Computed values

ZnBe₂S₃ in I4̄m2, tetragonal, temperature: 300, grain: 20 by DFT-r2SCAN -> lattice contribution to the c-axis thermal conductivity at 300 K from Boltzmann transport theory at the r2SCAN level 18.04 W/m·K
amorphous 48.1Al₂O₃-28.1HfO₂-23.7TiO₂ (mol%) by r2SCAN+rVV10 (remark: a learned potential made the glass; this method failed its lab check; its conductivities tend to be low) -> Allen–Feldman thermal conductivity κ_AF at T = 100 K 0.440 W/m·K, Allen–Feldman thermal conductivity κ_AF at T = 150 K 0.694 W/m·K, Allen–Feldman thermal conductivity κ_AF at T = 200 K 0.895 W/m·K, Allen–Feldman thermal conductivity κ_AF at T = 250 K 1.05 W/m·K, Allen–Feldman thermal conductivity κ_AF at T = 400 K 1.30 W/m·K, Allen–Feldman thermal conductivity κ_AF at T = 500 K 1.38 W/m·K